{"compound": "Sc5Si2Te2", "space_group": "Cmce, No. 64", "method": "DFT-r2SCAN", "total magnetic moment [μB/formula unit]": 1.96}
{"compound": "Ta13Ir12Cu2", "space_group": "I4/mmm, No. 139", "method": "DFT-r2SCAN", "total magnetic moment [μB/formula unit]": 0.00}
{"compound": "YTiInAl", "space_group": "P4mm, No. 99", "method": "WC", "remark": "not the ground state", "total magnetic moment [μB/formula unit]": 0.85}
{"compound": "tetragonal rutile VO2", "method": "DFT-PBEsol", "total magnetic moment [μB/formula unit]": 0.99}
{"compound": "NbCr3C4", "space_group": "Pmmm, No. 47", "method": "DFT-r2SCAN", "remark": "another spin order may be lower", "total magnetic moment [μB/formula unit]": 6.14}
{"compound": "Fe6GeGa", "space_group": "P-6m2, No. 187", "method": "MS-PBEl", "total magnetic moment [μB/formula unit]": 13.15}
{"compound": "CaYCuI6", "space_group": "P312, No. 149", "method": "r2SCAN+rVV10", "total magnetic moment [μB/formula unit]": 0.00}
{"compound": "Eu3Po(SO4)4", "space_group": "Pm, No. 6", "method": "DFT-r2SCAN", "total magnetic moment [μB/formula unit]": 0.00}
{"compound": "Fe2CTe", "space_group": "Pmc21, No. 26", "method": "DFT-PBE", "remark": "another spin order may be lower", "total magnetic moment [μB/formula unit]": 1.06}
{"compound": "Cu3PdO6", "space_group": "P2/m", "method": "DFT-r2SCAN", "total magnetic moment [μB/formula unit]": 2.42}
{"compound": "Fe13Co3", "space_group": "Pm-3m, No. 221", "method": "DFT-r2SCAN", "total magnetic moment [μB/formula unit]": 39.46}
{"compound": "Nd4O4Se3", "space_group": "Amm2", "method": "DFT-r2SCAN", "remark": "4f moments left out", "total magnetic moment [μB/formula unit]": 0.00}
{"compound": "BeMoO4", "space_group": "I-4, No. 82", "method": "DFT-r2SCAN", "total magnetic moment [μB/formula unit]": 0.00}
{"compound": "Ni15Al4Sb", "space_group": "P4/mmm", "method": "DFT-r2SCAN", "total magnetic moment [μB/formula unit]": 0.00}
{"compound": "Na4GeSe4", "space_group": "P-421c, No. 114", "method": "DFT-PBE", "total magnetic moment [μB/formula unit]": 0.00}
{"compound": "AcSn2Br7", "space_group": "Cc, No. 9", "method": "r2SCAN+rVV10", "total magnetic moment [μB/formula unit]": 0.00}
{"compound": "MnPtZn2", "space_group": "Fm-3m, No. 225", "method": "DFT-r2SCAN", "total magnetic moment [μB/formula unit]": 3.90}
{"compound": "InTi4NiSe8", "space_group": "F-43m, No. 216", "method": "vdW-DF2", "remark": "another spin order may be lower", "total magnetic moment [μB/formula unit]": 2.69}
{"compound": "Ti4H7", "space_group": "P-43m, No. 215", "method": "DFT-r2SCAN", "total magnetic moment [μB/formula unit]": 0.00}
{"compound": "NaMgN", "space_group": "P4/nmm, No. 129", "method": "rev-vdW-DF2", "total magnetic moment [μB/formula unit]": 0.00}
{"compound": "LaPrFe2O6", "space_group": "Pmc21, No. 26", "method": "r2SCAN+U", "remark": "4f moments left out", "total magnetic moment [μB/formula unit]": 0.00}
{"compound": "BaCr2F8", "space_group": "I422, No. 97", "method": "PBE+U", "remark": "another spin order may be lower", "total magnetic moment [μB/formula unit]": 6.00}
{"compound": "Ti3MoB2", "space_group": "Amm2, No. 38", "method": "DFT-r2SCAN", "remark": "the magnetic order is undecided", "total magnetic moment [μB/formula unit]": 0.63}
{"compound": "Cs4CrTe4", "space_group": "I-42m, No. 121", "method": "DFT-HSE06", "remark": "another spin order may be lower", "total magnetic moment [μB/formula unit]": 2.00}